tetragonal Zn₃S₂Te in I-4m2, tetragonal by LDA → lowest zone-centre optic mode frequency (negative when imaginary) 54.43 cm-1
hexagonal SrAuAs in P-6m2, hexagonal, on the lattice of SrAuP by r²SCAN → lowest zone-centre optic mode frequency (negative when imaginary) 48.18 cm-1
alpha-UH₂O₄, +3% biaxial strain in the (100) plane by PBEsol → lowest zone-centre optic mode frequency (negative when imaginary) 49.56 cm-1, average ε∞ 4.151, isotropically averaged refractive index n(λ → ∞) 2.037 [lab value: unstrained UH2O4 (β, Pbca): refractive index = 1.745 (at 589 nm, middle principal value)]
monoclinic Ra₂LuBiO₆ in C2/m, monoclinic, on the lattice of Ra2LaBiO6 by PBEsol → lowest zone-centre optic mode frequency (negative when imaginary) 42.33 cm-1
orthorhombic PbCdSnS₃ in Imm2, orthorhombic by PET-OMat-S (machine-learned potential) → lowest zone-centre optic mode frequency (negative when imaginary) -93.06 cm-1
ScPtNiCu in Pmmm by HSE06 → lowest zone-centre optic mode frequency (negative when imaginary) 143.3 cm-1
CoPtH6 in R-3 by HSE06 → lowest zone-centre optic mode frequency (negative when imaginary) 186.4 cm-1
GaBNAs in P-6m2 by PET-OMAD-S+D3(BJ) (machine-learned potential) (remark: doubtful: it relaxed to a cell whose proportions differ from the given one's by over 8%) → lowest zone-centre optic mode frequency (negative when imaginary) -116.9 cm-1
Rb2AgIrCl6 in I4/m by PBEsol → lowest zone-centre optic mode frequency (negative when imaginary) 36.73 cm-1
Sr4GeTeI2 in P2/m, +1.5% uniaxial strain along [100] by r²SCAN → lowest zone-centre optic mode frequency (negative when imaginary) 29.77 cm-1
orthorhombic TiGaSi in Cmcm, orthorhombic, +1.6% uniaxial strain along [010], other dimensions held by HSE06 → lowest zone-centre optic mode frequency (negative when imaginary) 101.1 cm-1
CaLaNi in I4mm by MACE-MPA-0 (machine-learned potential) → lowest zone-centre optic mode frequency (negative when imaginary) 57.06 cm-1
NiTi in P21/m, -1% uniaxial strain along [100] by r²SCAN → lowest zone-centre optic mode frequency (negative when imaginary) 155.8 cm-1
BeMg4S4Te in R3m by r²SCAN → lowest zone-centre optic mode frequency (negative when imaginary) 32.12 cm-1
orthorhombic Ga₂InAsSb₂ in Imm2, orthorhombic, +1.5% uniaxial strain along [001] by PBEsol → lowest zone-centre optic mode frequency (negative when imaginary) 42.01 cm-1
tetragonal Li₂InBS₄ in I-4, tetragonal by r²SCAN → lowest zone-centre optic mode frequency (negative when imaginary) 114.2 cm-1
triclinic ZnCdSn₂P₃As in P1, triclinic by PBEsol → lowest zone-centre optic mode frequency (negative when imaginary) 60.72 cm-1
SnH4 in C2/c, at 3 GPa by HSE06+D3 → lowest zone-centre optic mode frequency (negative when imaginary) 44.96 cm-1
cubic Ba₄PoTe₃ in Pm-3m, cubic by r²SCAN+D3(BJ) → lowest zone-centre optic mode frequency (negative when imaginary) 37.90 cm-1, average ε∞ 5.539, isotropically averaged refractive index n(λ → ∞) 2.353, refractive index difference ne − no 0.000
CdHgC4N4S4 in I-4 by r²SCAN → lowest zone-centre optic mode frequency (negative when imaginary) 28.94 cm-1, average ε∞ 3.423, isotropically averaged refractive index n(λ → ∞) 1.850, refractive index difference ne − no -0.208 [lab value: refractive index = 1.7489 (single crystal, at 656.3 nm, along c, 293 K)]
Zn4TeS3 in Pm by rVV10 → lowest zone-centre optic mode frequency (negative when imaginary) 34.84 cm-1
tetragonal CuHg₂GaSe₄ in I-4, tetragonal, +2.25% shear strain between [110] and [001] by SevenNet-0 (machine-learned potential) → lowest zone-centre optic mode frequency (negative when imaginary) 29.14 cm-1
trigonal Ba₂CoZnO₂Se₂ in P3m1, trigonal, on the lattice of Sr2CoZnO2Se2 by r²SCAN → lowest zone-centre optic mode frequency (negative when imaginary) 63.41 cm-1
cubic CaMgZnAl in F-43m, cubic, at 1.5 GPa by HISS+SOC → lowest zone-centre optic mode frequency (negative when imaginary) 120.3 cm-1